Simulation summary

Q: What does r²SCAN with HSE06 band edges give for a Sb_Ge center in Ag2MgGeS4 (I-4) (in the growth that favours it most)?
A: The formation energy with Fermi level at valence band top (charge +1) is -0.24 eV, the formation energy with Fermi level at valence band top (charge 0) is 1.11 eV and the formation energy with Fermi level at valence band top (charge -1) is 2.90 eV.

Q: What does r²SCAN with HSE06 band edges give for a S_N center in orthorhombic Ta3N5 (site 8f at 0 0.05 0.12, in equilibrium with the phases into which the crystal would decompose) (remark: further charges may be stable)?
A: The formation energy with Fermi level at valence band top (charge 0) is 1.88 eV.

Q: What does r²SCAN with HSE06 band edges give for a Mg_Ba center in BaMgO2 (P4/nmm) (in the growth that favours it most)?
A: The formation energy with Fermi level at valence band top (charge 0) is 1.83 eV and the formation energy with Fermi level at valence band top (charge -1) is 6.30 eV.

Q: What does r²SCAN with HSE06 band edges give for a Sb_Sn center in SrSnSi3O9 (P-6c2) (in the growth that favours it most)?
A: The formation energy with Fermi level at valence band top (charge +1) is -3.10 eV and the formation energy with Fermi level at valence band top (charge -1) is 5.37 eV.

Task: estimate the r²SCAN with HSE06 band edges result for a V_Sn center in langasite-type La3Ga5SnO14 (in the growth that favours it most) (remark: By its imaginary polar vibration the perfect crystal would distort at 0 K, and these numbers are for the undistorted form).
Answer: formation energy with Fermi level at valence band top (charge +1) 4.69 eV, formation energy with Fermi level at valence band top (charge 0) 6.01 eV, formation energy with Fermi level at valence band top (charge -1) 7.68 eV, formation energy with Fermi level at valence band top (charge -3) 12.25 eV and formation energy with Fermi level at valence band top (charge -4) 14.23 eV

Task: estimate the r²SCAN+rVV10 with HSE06 band edges result for an Al_Si center in Cd2SnSiAs4 (I-4) (in the growth that favours it most).
Answer: formation energy with Fermi level at valence band top (charge 0) 0.73 eV and formation energy with Fermi level at valence band top (charge -1) 0.75 eV

Q: What does r²SCAN with HSE06 band edges give for a Ca_i center in powellite (CaMoO4) (in the growth that favours it most) (remark: further charges may be stable)?
A: The formation energy with Fermi level at valence band top (charge +2) is -3.61 eV, the formation energy with Fermi level at valence band top (charge +1) is -0.16 eV and the formation energy with Fermi level at valence band top (charge 0) is 3.97 eV.

Q: What does r²SCAN+rVV10 with HSE06 band edges give for a F_O center in Cs2O2 (Immm) (in the growth that favours it most) (remark: further charges may be stable)?
A: The formation energy with Fermi level at valence band top (charge 0) is 1.13 eV and the formation energy with Fermi level at valence band top (charge -1) is 2.23 eV.

Task: estimate the r²SCAN with HSE06 band edges result for an O_N center in Zn2SnSiN4 (Pmn2_1) (site 2a at 0 0.68 0.33, in equilibrium with the phases into which the crystal would decompose).
Answer: formation energy with Fermi level at valence band top (charge +1) -1.19 eV, formation energy with Fermi level at valence band top (charge 0) 1.34 eV and formation energy with Fermi level at valence band top (charge -1) 4.43 eV

Q: What does r²SCAN+rVV10 with HSE06 band edges give for interstitial Mg in BaMg5Bi4 (P-3m1) (in the growth that favours it most) (remark: further charges may be stable)?
A: The formation energy with Fermi level at valence band top (charge +2) is -0.18 eV, the formation energy with Fermi level at valence band top (charge +1) is 0.39 eV and the formation energy with Fermi level at valence band top (charge 0) is 0.97 eV.

Q: What does r²SCAN+rVV10 with HSE06 band edges give for a F_Te center in ZnInAsTe (R3m) (in the growth that favours it most) (remark: further charges may be stable)?
A: The formation energy with Fermi level at valence band top (charge +1) is 0.83 eV and the formation energy with Fermi level at valence band top (charge -1) is 2.77 eV.

Task: estimate the r²SCAN+rVV10 with HSE06 band edges result for a Cu_Hg center in stannite-type Cu2HgSiTe4 (in the growth that favours it most).
Answer: formation energy with Fermi level at valence band top (charge 0) 0.51 eV and formation energy with Fermi level at valence band top (charge -1) 0.53 eV

Task: estimate the r²SCAN with HSE06 band edges result for C on O's site in SrMgP3O2N5 (P21/c) (site 4e at 0.21 0.09 0.13, in the growth that favours it most).
Answer: formation energy with Fermi level at valence band top (charge +2) 1.59 eV, formation energy with Fermi level at valence band top (charge +1) 2.73 eV, formation energy with Fermi level at valence band top (charge -1) 6.44 eV and formation energy with Fermi level at valence band top (charge -2) 9.92 eV

Q: What does r²SCAN+rVV10 with HSE06 band edges give for Rh on Mo's site in 2H-MoS2 (P63/mmc) (in the growth that favours it most)?
A: The formation energy with Fermi level at valence band top (charge +1) is 2.51 eV, the formation energy with Fermi level at valence band top (charge 0) is 2.86 eV, the formation energy with Fermi level at valence band top (charge -1) is 3.63 eV, the formation energy with Fermi level at valence band top (charge -2) is 5.03 eV and the formation energy with Fermi level at valence band top (charge -3) is 6.91 eV.

Task: estimate the r²SCAN with HSE06 band edges result for a N_O center in double perovskite Ba2YSbO6 (in the growth that favours it most).
Answer: formation energy with Fermi level at valence band top (charge +1) 1.57 eV, formation energy with Fermi level at valence band top (charge 0) 2.90 eV and formation energy with Fermi level at valence band top (charge -1) 5.13 eV

Q: What does r²SCAN with HSE06 band edges give for Sb vacancy in SbO(AsO4) (P212121) (in the growth that favours it most)?
A: The formation energy with Fermi level at valence band top (charge -4) is 22.05 eV and the formation energy with Fermi level at valence band top (charge -5) is 26.53 eV.

Q: What does r²SCAN with HSE06 band edges give for a Cr_Zn center in Hg2CdZnS4 (I-42m) (in the growth that favours it most) (remark: further charges may be stable)?
A: The formation energy with Fermi level at valence band top (charge +4) is 0.42 eV, the formation energy with Fermi level at valence band top (charge +3) is -0.09 eV, the formation energy with Fermi level at valence band top (charge +2) is -0.37 eV, the formation energy with Fermi level at valence band top (charge +1) is 0.21 eV, the formation energy with Fermi level at valence band top (charge 0) is 1.38 eV and the formation energy with Fermi level at valence band top (charge -1) is 3.37 eV.

Task: estimate the r²SCAN with HSE06 band edges result for a H_i center in orthorhombic YF3 (Pnma) (in the growth that favours it most).
Answer: formation energy with Fermi level at valence band top (charge +1) -3.25 eV, formation energy with Fermi level at valence band top (charge 0) 4.05 eV and formation energy with Fermi level at valence band top (charge -1) 9.80 eV

Q: What does r²SCAN+rVV10 with HSE06 band edges give for F on S's site in HfSnS3 (Pnma) (site 4c at 0.17 0.25 0.49, in the growth that favours it most)?
A: The formation energy with Fermi level at valence band top (charge +1) is -0.17 eV, the formation energy with Fermi level at valence band top (charge 0) is 1.48 eV and the formation energy with Fermi level at valence band top (charge -1) is 3.58 eV.

Task: estimate the r²SCAN+rVV10 with HSE06 band edges result for a C_Sb center in Ga3AlSb4 (P-43m) (in the growth that favours it most).
Answer: formation energy with Fermi level at valence band top (charge 0) 2.54 eV and formation energy with Fermi level at valence band top (charge -1) 2.56 eV

Q: What does r²SCAN with HSE06 band edges give for a Na_Cu center in Na2CuH3 (Cmce) (in equilibrium with the phases into which the crystal would decompose)?
A: The formation energy with Fermi level at valence band top (charge +2) is -0.03 eV, the formation energy with Fermi level at valence band top (charge 0) is 0.93 eV, the formation energy with Fermi level at valence band top (charge -1) is 4.50 eV and the formation energy with Fermi level at valence band top (charge -2) is 8.30 eV.

Task: estimate the r²SCAN+rVV10 with HSE06 band edges result for a Sr_Ag center in AgMg2AlSe4 (I-42m) (in the growth that favours it most).
Answer: formation energy with Fermi level at valence band top (charge +1) 0.20 eV, formation energy with Fermi level at valence band top (charge 0) 3.06 eV and formation energy with Fermi level at valence band top (charge -1) 6.51 eV

Task: estimate the r²SCAN with HSE06 band edges result for a N_O center in TiSi2O6 (C2/c) (site 8f at 0.12 0.07 0.63, in the growth that favours it most) (remark: further charges may be stable).
Answer: formation energy with Fermi level at valence band top (charge +3) -1.89 eV, formation energy with Fermi level at valence band top (charge +2) -0.53 eV, formation energy with Fermi level at valence band top (charge +1) 1.29 eV, formation energy with Fermi level at valence band top (charge 0) 2.48 eV and formation energy with Fermi level at valence band top (charge -1) 4.90 eV

Q: What does r²SCAN with HSE06 band edges give for a Pr_Cs center in CsOH·2H2O (Pca2_1) (site 4a at 0.08 0.06 0, in the growth that favours it most) (remark: further charges may be stable)?
A: The formation energy with Fermi level at valence band top (charge +2) is -4.08 eV, the formation energy with Fermi level at valence band top (charge +1) is 1.47 eV and the formation energy with Fermi level at valence band top (charge 0) is 6.79 eV.